At the r2SCAN and r2SCAN+rVV10 level, MgBe2Te3 (Cc) (remark: signs depend on the cell's orientation) shows a clamped-ion electro-optic coefficient r23 of -0.57 pm/V, a clamped-ion electro-optic coefficient r62 of 0.80 pm/V, a clamped-ion electro-optic coefficient r21 of 0.80 pm/V, a clamped-ion electro-optic coefficient r13 of -0.57 pm/V, a clamped-ion electro-optic coefficient r11 of -0.86 pm/V and a clamped-ion electro-optic coefficient r51 of -0.57 pm/V.